Computed values

DFT-r2SCAN predicts that SrHgO2 [R-3m] has a highest infrared-active longitudinal optical mode frequency of 721 cm^-1.

r2SCAN and r2SCAN+rVV10 predicts that Dy2CdS4 [Fd-3m] has a highest infrared-active longitudinal optical mode frequency of 327 cm^-1.

r2SCAN and HSE06 predicts that MgTaF6 [C2/m] (remark: has imaginary modes) has a highest infrared-active longitudinal optical mode frequency of 669 cm^-1.

r2SCAN and r2SCAN+rVV10 gives Mg2SnSe4 [Pnma] a highest infrared-active longitudinal optical mode frequency of 321 cm^-1.

DFT-r2SCAN predicts that Ho3CuSiS7 [P63] has a highest infrared-active longitudinal optical mode frequency of 574 cm^-1.

DFT-r2SCAN predicts that Ti3Ni4Bi2Sb2 [I-42m] has a highest infrared-active longitudinal optical mode frequency of 290 cm^-1.

DFT-r2SCAN predicts that NaSCN (sodium thiocyanate) [Pnma] has a highest infrared-active longitudinal optical mode frequency of 2139 cm^-1.

DFT-r2SCAN predicts that O3-NaRhO2 has a highest infrared-active longitudinal optical mode frequency of 621 cm^-1.

DFT-r2SCAN gives Ge3(PO4)F3 [P1] a highest infrared-active longitudinal optical mode frequency of 1119 cm^-1.

DFT-r2SCAN predicts that Zn2SnSiN4 [Pmn21] has a highest infrared-active longitudinal optical mode frequency of 893 cm^-1.

DFT-r2SCAN gives BaCeO3 (barium cerate) [Imma] a highest infrared-active longitudinal optical mode frequency of 598 cm^-1.

DFT-r2SCAN predicts that SrSi2O5 [Cmce] has a highest infrared-active longitudinal optical mode frequency of 1123 cm^-1.

r2SCAN and r2SCAN+rVV10 gives BaAg2SiTe2Se2 [C2] a highest infrared-active longitudinal optical mode frequency of 426 cm^-1.

r2SCAN and r2SCAN+rVV10 predicts that CdZnSe2 [Cm] has a highest infrared-active longitudinal optical mode frequency of 239 cm^-1.

r2SCAN and HSE06 gives MgZn2MnS4 [I-42m] a highest infrared-active longitudinal optical mode frequency of 393 cm^-1.

r2SCAN+rVV10 and PBEsol predicts that KGdTe4 [P4/nbm] has a highest infrared-active longitudinal optical mode frequency of 170 cm^-1.